{"compound": "Ti2Pt2Ni2InAl", "space_group": "P-4m2, No. 115", "system": "at 6 GPa", "method": "r²SCAN", "length of lattice vector a [Å]": 4.193, "unit-cell edge length c [Å]": 6.466, "density [g/cm3]": 10.88, "mean nearest-neighbour distance [Å]": 2.600, "smallest first-neighbour distance of platinum [Å]": 2.568, "distance from platinum to the furthest atom in its first coordination sphere [Å]": 2.965}
{"compound": "lanthanum magnesium aluminum oxide La2MgAlO6", "space_group": "R-3, No. 148", "method": "r²SCAN", "EFG Vzz (La) [×10²¹ V/m²]": 6.70, "EFG asymmetry parameter η at the La site": 0.00, "La quadrupolar coupling constant CQ (absolute value) [MHz]": 33.4, "highest La NQR frequency [MHz]": 7.15, "EFG Vzz (Mg) [×10²¹ V/m²]": 0.40, "EFG asymmetry parameter η at the Mg site": 0.00}
{"compound": "strontium calcium phosphide SrCaP2", "space_group": "P-62m, No. 189", "system": "point defect V_Sr, in the growth that favours it most", "method": "r2SCAN+rVV10 with HSE06 band edges", "defect formation energy at mid-gap [eV]": 2.23}
{"compound": "sapphire (aluminum oxide)", "system": "Zn_Al–N_O", "method": "PBE0", "remark": "N_O–Zn_Al(+4) may not be converged; the host may rearrange around N_O–Zn_Al(+3)", "charge-state transition level (3+/4+) referenced to the VBM [eV]": 0.50}